| Crystal | Space group | System | Theory | Result |
|---|---|---|---|---|
| GeClF | P21/c | - | r²SCAN+rVV10 | highest zone-centre vibrational wavenumber excluding the longitudinal-optical (LO) shift 451 cm^-1; phonon frequency ω of the strongest Raman-active mode with 120 < ω < 400 cm⁻¹ 300 cm^-1; dS/dΩ of the strongest Raman line within 120–400 cm⁻¹ 609.4 10⁻⁹ per cm and steradian; Raman efficiency summed over all non-longitudinal modes between 120 and 400 cm⁻¹ 1066.1 10⁻⁹ per cm and steradian; fraction of the full spectrum's integrated Raman intensity due to the strongest line from 120 to 400 cm⁻¹ 41 % |
| HBO2 | Pna21 | - | DFT-r2SCAN | magnetization M 0.00 μB per atom |
| ZnMg8La | C2/m | treated as non-magnetic | DFT-r2SCAN | average volume per atom 23.1 A^3/atom |
| Fe2CsAs2 | I4/mmm | - | DFT-r2SCAN | calculated Eg^dir 0.45 eV |